First-principles data

SrRhGa$_{3}$ (I4mm, tetragonal) by r2SCAN -> spectral width of the indefinite-permittivity range 0.00 eV, mean imaginary part of the interband dielectric function from 800 to 2500 nm 43
IrI3 (C2/m) by r2SCAN+rVV10 -> hole DOS effective mass 1.6 m₀, N$_{V}$ (300 K) 5.2e+19 cm⁻³, E(VB) − E(VB−1) 0.17 eV
CuAu-ordered CuAlSe$_{2}$ (P$\bar{4}$m2, tetragonal), V$_{Cu}$ migration, ion charge: 1, path: the easiest by HSE06 on a learned potential's paths -> activation barrier for hopping 0.57 eV
Na$_{3}$Li(SO$_{4}$)$_{2}$·6H$_{2}$O (R3c, rhombohedral) by vdW-DF-cx -> B$_{0}$ 30 GPa
Al5Ga3N8 (C222), +0.75% uniaxial strain along [100] by r2SCAN -> strain energy per atom 0.709 meV per atom, uniaxial stress σ (positive in tension) 3.683 GPa
a-Al–Ti–O (21.4 at.% Al, 15.5 at.% Ti and 63.1 at.% O) by r2SCAN+rVV10 (remark: a learned potential made the glass) -> density 3.52 g/cm³
Zr$_{3}$Rh$_{4}$Cu (Pmmm, orthorhombic) by r2SCAN -> unscreened intraband plasma energy 4.19 eV, minimum unscreened plasma energy over polarizations 3.51 eV, position of the lowest plasmon resonance 12.25 eV, absorptance averaged over the solar spectrum in the opaque limit 46 %, T$_{lum}$ (film thickness 10 nm) 19 %, spectral width of the indefinite-permittivity range 0.00 eV
Ca$_{2}$MgSbN (P4/mmm, tetragonal) by HSE06+SOC -> intrinsic Seebeck coefficient at 300 K with DOS scattering -45 μV/K, intrinsic Seebeck coefficient at 600 K with DOS scattering -44 μV/K, intrinsic Seebeck coefficient at 900 K with DOS scattering -41 μV/K